Calculated properties

compound & space group & case & method & remark & result \\
\hline
BaSi2O2N2 & Pbcn & Si vacancy & r2SCAN with HSE06 band edges & - & emission bandwidth at 300 K for electron capture by a center of charge +1 0.93 eV \\
tetragonal Y$_2$Ni$_2$Pt$_5$Cu & P4/mbm & - & r2SCAN + spin-orbit coupling & - & orbital moment of Cu for c-axis magnetisation 0.000 μ_B \\
InAl3N2Sb2 & Cmm2 & - & PET-OMAD-S (machine-learned potential) & - & B$_0$ 75 GPa \\
AlN & - & nitrogen vacancy migration, ion charge: -3, path: the easiest & r2SCAN on a learned potential's paths & - & barrier height for migration 3.04 eV \\
orthorhombic K$_3$PS$_4$ & Pnma & - & r2SCAN+rVV10 & - & m$_h$* along b 1.6 m0; m$_h$* (∥ a) 2.5 m0; c-axis hole mass m$_h$,c 3.0 m0 \\
tetragonal Pb$_2$ZrTiO$_6$(100) surface & I4mm & terminated by 2 O over Pb$_2$ZrTiO$_2$ & r2SCAN meta-GGA & - & surface energy per unit area 0.9 J/m^2 \\
tetragonal Sr$_4$Cu$_2$Fe$_3$O$_8$Se$_2$ & I4/mmm & - & r2SCAN meta-GGA & - & EFG V$_{zz}$ (Cu) 1.39 ×10²¹ V/m²; asymmetry parameter η of the Cu EFG tensor 0.00; magnitude of e²qQ/h at the Cu site 7.39 MHz; position of the highest-frequency peak in the copper NQR spectrum 3.69 MHz; EFG V$_{zz}$ (Se) -2.46 ×10²¹ V/m²; asymmetry parameter η of the Se EFG tensor 0.01 \\
tetragonal Rh$_3$NiAl$_4$ & P4/mmm & - & HSE06 hybrid DFT & - & computed energy gap 0.0 eV \\
Ta3N5 & Cmcm & - & r2SCAN meta-GGA & - & specific heat (300 K) 0.237 J/g·K \\
V(SeO3)2 & P21/c & at 300 K & r2SCAN+U & - & frequency below which phonons contribute 50% of κ$_L$ in 100 nm grains 61 cm-1; frequency below which phonons contribute 90% of κ$_L$ in 100 nm grains 239 cm-1 \\
tetragonal Er$_2$MgGe$_2$ & P4/mbm & electron transport & HSE06 hybrid DFT & - & Seebeck coefficient α for a doping density of 1e+18/cm³ at 300 K 1 uV/K; Seebeck coefficient α for a doping density of 1e+19/cm³ at 300 K 1 uV/K; Seebeck coefficient α for a doping density of 1e+20/cm³ at 300 K 1 uV/K; Seebeck coefficient α for a doping density of 1e+21/cm³ at 300 K 2 uV/K \\
rhombohedral Ba$_2$Mg$_3$In & R$\bar{3}$m & - & r2SCAN meta-GGA & - & EFG V$_{zz}$ (Ba) -1.55 ×10²¹ V/m²; asymmetry parameter η of the Ba EFG tensor 0.00; magnitude of e²qQ/h at the Ba site 8.84 MHz; position of the highest-frequency peak in the barium NQR spectrum 4.42 MHz; EFG V$_{zz}$ (Mg) -0.26 ×10²¹ V/m²; asymmetry parameter η of the Mg EFG tensor 0.04 \\
monoclinic Sr$_2$AuZnN & P2$_1$/m & - & r2SCAN meta-GGA & - & ε′(633 nm) 3.2; imaginary part of the relative permittivity at 633 nm 4.3 \\
Ba2Cu6P3 & P-62m & - & r2SCAN meta-GGA & - & unscreened free-carrier plasma energy ħω_p 2.39 eV; smallest principal value of unscreened ħω_p 1.14 eV; ħω of the lowest plasmon 11.96 eV; total solar absorptance of an opaque surface 59 %; daylight transmission at 10 nm thickness 34 %; hyperbolic spectral bandwidth Δ(ħω) 0.19 eV \\
In2SeS & Imm2 & sheet, 1 layer & r2SCAN+D3(BJ) & - & cleavage energy 0.3 J/m^2 \\
triclinic Er$_6$NiI$_{10}$ & P$\bar{1}$ & - & r2SCAN+rVV10 & - & stiffness matrix element C$_{11}$ 51.9 GPa; stiffness matrix element C$_{12}$ 10.4 GPa; stiffness matrix element C$_{13}$ 10.5 GPa; stiffness matrix element C$_{22}$ 52.9 GPa; stiffness matrix element C$_{23}$ 11.1 GPa; stiffness matrix element C$_{33}$ 47.1 GPa \\
tetragonal SrLa$_2$SnO & P4/mmm & - & r2SCAN+rVV10 & - & E$_{form}$ -1.7 eV/atom \\
tetragonal Ca$_2$MgPd$_5$Zn$_2$ & P4/mbm & - & r2SCAN meta-GGA & - & Ca-3d N(E$_F$) per eV per Ca atom 0.39; Pd-4d N(E$_F$) per eV per Pd atom 0.17; Zn-3d N(E$_F$) per eV per Zn atom 0.007 \\
trigonal InGeS$_3$ & P$\bar{3}$1m & vacant germanium site ($\mathrm{Va_{Ge}}$), in the growth that favours it most & r2SCAN+rVV10 with HSE06 band edges & further charges may be stable & formation energy in the +2 charge state with the Fermi level at the valence band maximum 0.73 eV; formation energy in the +1 charge state with the Fermi level at the valence band maximum 1.25 eV; formation energy in the 0 charge state with the Fermi level at the valence band maximum 2.03 eV; formation energy in the -2 charge state with the Fermi level at the valence band maximum 4.40 eV \\
monoclinic ordered Sn$_{0.5}$Ge$_{0.5}$O$_2$ & P2$_1$/c & - & DFT (PBEsol) & - & highest Gamma-point phonon wavenumber of the calculated cell 699.1 cm-1; alloy formation enthalpy from the Pa$\bar{3}$ parent compounds SnO$_2$ and GeO$_2$ -2.555 meV per atom \\
PtSbSe & P213 & - & PBEsol + spin-orbit coupling & - & λ$_{ep}$ 0.49; partial λ of the lowest three phonon branches relative to λ$_{tot}$ 17 %; superconducting T$_c$ 0.74 K; T$_c$ (anisotropic) 0.90 K; McMillan T$_c$ 0.86 K; superconducting transition temperature from the Allen–Dynes formula 0.88 K \\
monoclinic Mg$_2$CoNb$_2$O$_8$ & C2/c & - & r2SCAN meta-GGA & - & B$_0$ 154 GPa \\
monoclinic C$_4$H$_5$N$_5$O$_4$ & Pc & - & r2SCAN+rVV10 & - & m$_h$* normal to the bc plane 1.9 m0; m$_h$* along b 2.9 m0; c-axis hole mass m$_h$,c 5.9 m0 \\
hexagonal NbSeS & P$\bar{6}$m2 & - & r2SCAN+rVV10 & - & μ_0M_s 0.15 T; spin polarization P at the Fermi energy -57 % \\